First-principles data

Within r²SCAN, MgZn2Ga5 intermetallic (space group Immm, #71) is found to have a volume of the conventional unit cell (Z = 2) of 285.8 Å³.
Within PBEsol, MoNi3 intermetallic (space group P63/mmc, #194) is found to have a volume of the conventional unit cell of 91.78 Å³, a number of formula units Z of 2 and a volume per atom of 11.47 Å³.